Computed values

NaCr2O4 (P2_1/m)
functional: r2SCAN+U
unit cell volume (Z = 2): 163.1 Å³

FrCmTe2 (P6_3/mmc)
functional: r2SCAN+rVV10
unit cell volume: 328.3 Å³
number of atoms in the cell: 8
volume per atom: 41.04 Å³

antifluorite Rb2Te (Fm-3m)
functional: PBEsol
unit cell volume (Z = 4): 600.8 Å³
volume per atom: 50.06 Å³

Rb2BaFeO4 (I-4)
functional: r2SCAN+U
unit cell volume: 315.0 Å³
number of atoms in the cell: 16
volume per atom: 19.69 Å³

Ge
functional: PBEsol
unit cell volume (8 atoms): 183.9 Å³

NaLiK2S2 (C2)
functional: LDA
unit cell volume: 285.9 Å³
number of formula units Z: 2

BaNiSe3 (P6_3/mmc)
functional: PET-OMAD-S (machine-learned potential)
unit cell volume (Z = 2): 228.3 Å³

tetragonal Heusler Rh2FeSn
functional: r2SCAN
unit cell volume (Z = 2): 119.4 Å³

rutile TiO2 (P42/mnm)
functional: Buckingham (force field)
unit cell volume: 60.73 Å³
number of atoms in the cell: 6

HfTi2VO8 (Cmmm)
functional: PBEsol
unit cell volume (Z = 2): 256.1 Å³

AgMnSbO4F2 (P-1)
functional: r2SCAN+U+rVV10
unit cell volume: 410.4 Å³
number of atoms in the cell: 36

alpha-GeSe (Pnma)
functional: vdW-DF-cx
unit cell volume: 187.9 Å³
number of atoms in the cell: 8

Ge2BiSbTe5 (R3m)
functional: vdW-DF3-opt1
unit cell volume (hexagonal axes): 825.2 Å³
number of atoms in the cell: 27

ZrTaSi2 (P4/mmm)
functional: PET-OMat-S (machine-learned potential)
unit cell volume (Z = 1): 72.89 Å³
volume per atom: 18.22 Å³

WNi7 (P-6m2)
functional: PBEsol
unit cell volume (8 atoms): 87.69 Å³
volume per atom: 10.96 Å³

VAs (I4_1md)
functional: optPBE-vdW
unit cell volume: 123.6 Å³
number of atoms in the cell: 8

PtO2 (P63mc)
functional: PET-OMat-S+D3(BJ) (machine-learned potential)
unit cell volume (Z = 2): 71.81 Å³
volume per atom: 11.97 Å³

Cu2MgSiSe2Te2 (C2)
functional: LDA
unit cell volume (16 atoms): 383.8 Å³
volume per atom: 23.99 Å³

Na4SrCaV8O24 (P422)
functional: PBE
remark: doubtful: the cell isn't fully relaxed
unit cell volume: 572.6 Å³
number of formula units Z: 1

Ba2AuAs (Fm-3m)
functional: PET-OMat-S (machine-learned potential)
unit cell volume: 524.7 Å³
number of formula units Z: 4

CH3N3O2Se (P-1)
functional: r2SCAN+D3(BJ)
unit cell volume (20 atoms): 232.6 Å³

Ir2PtNiAl2 (P4mm)
functional: r2SCAN
unit cell volume (Z = 1): 79.74 Å³

LaY2TiO (P4/mmm)
functional: SCAN+rVV10
unit cell volume: 112.9 Å³
number of formula units Z: 1
volume per atom: 22.59 Å³

Ca2Ag6P5 (I4/mmm)
functional: r2SCAN
unit cell volume (26 atoms): 493.7 Å³